Calculated properties

C12H10Li2N4O10 in P2_1/m by r2SCAN+rVV10 → V_zz at the Li nucleus -0.138 ×10²¹ V/m², EFG asymmetry parameter η at the Li site 0.72, abs(C_Q) for Li 0.134 MHz, highest pure quadrupole resonance frequency of lithium 0.072 MHz
Ag3AsSe3 in R3c, (11-20) surface, ending in Ag over AgSe by r²SCAN → isotropic surface stress f (tensile positive) -0.6 N/m
amorphous HfO2, Ag on Hf's site, mean over sites by HSE (remark: this method failed its lab check; a learned potential made the glass; only 1 of 6 sites gave a value) → effective Hubbard U in charge state -1 0.85 eV
GaSeBr in Pmn21 by HSE → calculated smallest direct band-gap energy E_g,dir 3.26 eV, calculated band-gap energy (incl. SOC) 3.13 eV, calculated direct gap E_g,dir with spin-orbit coupling included 3.13 eV